LaMn2Si2B (P4/mmm) by r²SCAN → unscreened Drude plasma energy 3.74 eV, minimum principal-axis bare plasma energy ħω_p,min 3.59 eV, lowest plasmon energy 15.47 eV, solar absorptivity of the opaque material 47 %, luminous transmittance of a 10 nm thick film 29 %, spectral width of the hyperbolic regime 0.00 eV
Ba3SrN4I2 (P1, no. 1) by r²SCAN → cell volume per atom 26.3 Å3/atom
CrMnP2 (Pmc21) by HSE → calculated bandgap 0.00 eV
Rh3PdGe4 (Pm, no. 6) by r²SCAN → reflectivity for light of wavelength 450 nm 50 %, reflectivity for light of wavelength 550 nm 52 %, reflectivity for light of wavelength 633 nm 50 %, reflectivity for light of wavelength 650 nm 50 %
La4GaTe3 (Cmmm, no. 65), (010) surface plane by RPBE (remark: on the La2GaTe side of (010), next to Ga and La) → E_ads(dissociated N2, adjacent fragments, RPBE) -2.68 eV
ZrTi2S (P42/n) by r²SCAN → maximum local moment m_max 0.36 μ_B, J_s 0.00 T, abs(P(E_F)) 0.00 %, lowest energy among non-FM spin configurations, referenced to FM -5 meV per magnetic atom
NiSi2 on AlGaAs2(001) by r²SCAN with HSE06 band edges (remark: this method failed a lab check: a barrier's change between two contacts on one III–V crystal; this method failed a lab check: a barrier's change between two nitrides or other such compounds on Si or Ge) → electron injection barrier 1.18 eV, hole injection barrier 0.559 eV
infinite-layer SrCuO2, Ti-for-Cu substitution, site fraction 1/8 by GGA-PBEsol → electronic DOS in a window of about ±0.4 eV centered on the Fermi energy 0.187 states/eV per atom, spin polarisation of the electronic states near the Fermi level 13.78 %, net spin magnetic moment per cell 0.589 μ_B, largest on-site spin moment 0.231 μ_B
YMgAlSe4 (Imma, no. 74) by r²SCAN+rVV10 → average Bader volume per Y atom 14.7 Å^3, average Bader volume per Mg atom 6.1 Å^3, average Bader volume per Al atom 6.7 Å^3, average Bader volume per Se atom 36.2 Å^3
PdAu2Te4 (Imma, no. 74) by r²SCAN+rVV10 → spectral width of the hyperbolic regime 0.00 eV, average interband contribution to Im(ε) in the 800–2500 nm range 37
AgAu2Sn4 (C2/m, no. 12) by r²SCAN → per-atom electron population of the occupied Sn(5p) states 2.6, band center ε_5p − E_F of occupied Sn states -3.09 eV
CsSnSe3 (P-1), As on Se's site, site 2i at 0.19 0.62 0.61 by r²SCAN+rVV10 with HSE06 band edges → (+/0) defect level above the top of the valence band 0.89 eV, (+/0) defect level below the bottom of the conduction band 1.00 eV, (0/-) defect level above the top of the valence band 1.37 eV, (0/-) defect level below the bottom of the conduction band 0.52 eV